| Compound | Symmetry | System | Functional | Remark | Net spin moment of the cell [μB] | Largest spin moment on one atom [μB] |
|---|---|---|---|---|---|---|
| monoclinic Mg3Cd3S2Se4 | Cm | neutral point defect V_Mg (site 2 of 3), supercell size: 36 atoms | r2SCAN+rVV10 | - | 2 | 0.321 |
| tetragonal Ba2AgSbO6 | I4/m | neutral point defect V_Sb, supercell size: 50 atoms | BEEF-vdW | - | 3 | 0.495 |
| hexagonal AgCuFe2O4 | P-6m2 | neutral point defect V_O (3-fold site), supercell size: 32 atoms | r²SCAN | - | 38.03 | 4.049 |
| trigonal CsCu3S2 | P-3m1 | point defect As_S, substitution level 1/12 | AM05 | doubtful | 0.417 | 0.059 |